{"formula": "tetragonal MgHg2Be2Se5", "sg": "#119", "xc": "HSE06", "volume of the unit cell [Å³]": 467.3, "number of formula units Z": 2}
{"formula": "Ag2Ga2SeTe3", "sg": "C2", "xc": "MACE-MPA-0 (machine-learned potential)", "cell volume [Å³]": 483.2, "number of atoms in the cell": 16, "volume per atom [Å³]": 30.20}